DFT results

r²SCAN gives LaTi2Pt2 (I4/mmm) a mean Bader effective charge QB of La of 1.47 e, a mean Bader effective charge QB of Ti of 1.37 e and a mean Bader effective charge QB of Pt of -2.11 e.

r²SCAN predicts that Ba6ZnGa2 (Immm) has a mean Bader effective charge QB of Ba of 0.82 e, a mean Bader effective charge QB of Zn of -1.65 e and a mean Bader effective charge QB of Ga of -1.55 e.

r²SCAN+rVV10 gives FrCeS2 (P63/mmc) a mean Bader effective charge QB of Fr of 0.79 e, a mean Bader effective charge QB of Ce of 1.89 e and a mean Bader effective charge QB of S of -1.34 e.

r²SCAN+rVV10 predicts that C7H14BrNO (P-1) has a mean Bader effective charge QB of C of 0.23 e, a mean Bader effective charge QB of H of 0.10 e, a mean Bader effective charge QB of O of -1.12 e, a mean Bader effective charge QB of N of -1.07 e and a mean Bader effective charge QB of Br of -0.75 e.

r²SCAN gives V5Mn (Imma) a mean Bader effective charge QB of V of 0.17 e and a mean Bader effective charge QB of Mn of -0.87 e.

r²SCAN gives Ba2Hg3Pd7O14 (C2/m) a mean Bader effective charge QB of Ba of 1.65 e, a mean Bader effective charge QB of Hg of 0.74 e, a mean Bader effective charge QB of Pd of 1.09 e and a mean Bader effective charge QB of O of -0.94 e.

r²SCAN predicts that RbErO2 (R-3m) has a mean Bader effective charge QB of Rb of 0.81 e, a mean Bader effective charge QB of Er of 2.13 e and a mean Bader effective charge QB of O of -1.47 e.

r²SCAN gives Li3Pt2In3 (R3m) a mean Bader effective charge QB of Li of 0.86 e, a mean Bader effective charge QB of Pt of -1.66 e and a mean Bader effective charge QB of In of 0.25 e.

r²SCAN gives Mg2Au4InSn (R-3m) a mean Bader effective charge QB of Mg of 1.65 e, a mean Bader effective charge QB of Au of -1.11 e, a mean Bader effective charge QB of In of 0.67 e and a mean Bader effective charge QB of Sn of 0.48 e.

r²SCAN gives Fr3LaSb2O6 (P-3m1) a mean Bader effective charge QB of Fr of 0.83 e, a mean Bader effective charge QB of La of 2.21 e, a mean Bader effective charge QB of Sb of 1.69 e and a mean Bader effective charge QB of O of -1.35 e.

r²SCAN+rVV10 predicts that Cs2VPoSe2 (C2/m) has a mean Bader effective charge QB of Cs of 0.79 e, a mean Bader effective charge QB of V of 1.29 e, a mean Bader effective charge QB of Po of -0.86 e and a mean Bader effective charge QB of Se of -1.00 e.

r²SCAN+rVV10 predicts that Rb2CeCu3Te5 (C2/m) has a mean Bader effective charge QB of Rb of 0.78 e, a mean Bader effective charge QB of Ce of 1.61 e, a mean Bader effective charge QB of Cu of 0.17 e and a mean Bader effective charge QB of Te of -0.73 e.

r²SCAN predicts that SrNiCuSi2 (I-4m2) has a mean Bader effective charge QB of Sr of 1.35 e, a mean Bader effective charge QB of Ni of -0.43 e, a mean Bader effective charge QB of Cu of -0.30 e and a mean Bader effective charge QB of Si of -0.31 e.

r²SCAN predicts that Ba2PdIn3 (Cm) has a mean Bader effective charge QB of Ba of 1.20 e, a mean Bader effective charge QB of Pd of -1.03 e and a mean Bader effective charge QB of In of -0.46 e.

r²SCAN gives Mo2IrPd (Pmm2) a mean Bader effective charge QB of Mo of 0.75 e, a mean Bader effective charge QB of Ir of -0.92 e and a mean Bader effective charge QB of Pd of -0.59 e.

r²SCAN gives PaCuP2 (I4/mmm) a mean Bader effective charge QB of Pa of 1.81 e, a mean Bader effective charge QB of Cu of 0.14 e and a mean Bader effective charge QB of P of -0.98 e.

r²SCAN gives La2Rh3AgAs4 (P-4m2) a mean Bader effective charge QB of La of 1.61 e, a mean Bader effective charge QB of Rh of -0.51 e, a mean Bader effective charge QB of Ag of -0.06 e and a mean Bader effective charge QB of As of -0.41 e.

r²SCAN predicts that Sc6Fe2Pd (Immm) has a mean Bader effective charge QB of Sc of 1.13 e, a mean Bader effective charge QB of Fe of -2.02 e and a mean Bader effective charge QB of Pd of -2.74 e.

r²SCAN+rVV10 predicts that C15H13N5O (P-1) has a mean Bader effective charge QB of C of 0.27 e, a mean Bader effective charge QB of O of -1.22 e and a mean Bader effective charge QB of N of -0.91 e.

r²SCAN gives ZrFeB4 (Cmmm) a mean Bader effective charge QB of Zr of 1.87 e, a mean Bader effective charge QB of Fe of 0.44 e and a mean Bader effective charge QB of B of -0.58 e.

r²SCAN gives W6Mo (R-3) a mean Bader effective charge QB of W of -0.03 e and a mean Bader effective charge QB of Mo of 0.16 e.

r²SCAN+rVV10 predicts that La6Ge2PTe3 (C2/m) has a mean Bader effective charge QB of La of 1.59 e, a mean Bader effective charge QB of Ge of -1.88 e, a mean Bader effective charge QB of P of -1.82 e and a mean Bader effective charge QB of Te of -1.32 e.

r²SCAN predicts that Mn8Ru (I4/mmm) has a mean Bader effective charge QB of Mn of 0.13 e and a mean Bader effective charge QB of Ru of -1.04 e.

r²SCAN predicts that Ti4MoC4 (I4/m) has a mean Bader effective charge QB of Ti of 1.67 e, a mean Bader effective charge QB of Mo of 0.74 e and a mean Bader effective charge QB of C of -1.85 e.

r²SCAN+U gives KHg2Np3Cl12 (C2/m) a mean Bader effective charge QB of K of 0.89 e, a mean Bader effective charge QB of Hg of 0.02 e, a mean Bader effective charge QB of Np of 2.29 e and a mean Bader effective charge QB of Cl of -0.65 e.

r²SCAN predicts that PdCuGa5 (C2/c) has a mean Bader effective charge QB of Pd of -0.77 e, a mean Bader effective charge QB of Cu of -0.30 e and a mean Bader effective charge QB of Ga of 0.21 e.

r²SCAN+U gives Ca3CoNb2O9 (P2_1/c) a mean Bader effective charge QB of Ca of 1.61 e, a mean Bader effective charge QB of Co of 1.44 e, a mean Bader effective charge QB of Nb of 2.82 e and a mean Bader effective charge QB of O of -1.32 e.

r²SCAN+rVV10 predicts that C11H14BrNO2 (P-1) has a mean Bader effective charge QB of C of 0.20 e, a mean Bader effective charge QB of H of 0.12 e, a mean Bader effective charge QB of O of -1.23 e, a mean Bader effective charge QB of N of -1.28 e and a mean Bader effective charge QB of Br of -0.09 e.

r²SCAN gives VPd3Cu2 (P4/mmm) a mean Bader effective charge QB of V of 1.07 e, a mean Bader effective charge QB of Pd of -0.50 e and a mean Bader effective charge QB of Cu of 0.22 e.

r²SCAN predicts that BaCuO2(O2) (P-1) has a mean Bader effective charge QB of Ba of 1.63 e, a mean Bader effective charge QB of Cu of 1.25 e and a mean Bader effective charge QB of O of -0.72 e.

r²SCAN predicts that Sc4RhPd3 (P4/mmm) has a mean Bader effective charge QB of Sc of 1.59 e, a mean Bader effective charge QB of Rh of -1.68 e and a mean Bader effective charge QB of Pd of -1.56 e.

r²SCAN predicts that LiZn13 (Fm-3c) has a mean Bader effective charge QB of Li of 0.92 e and a mean Bader effective charge QB of Zn of -0.07 e.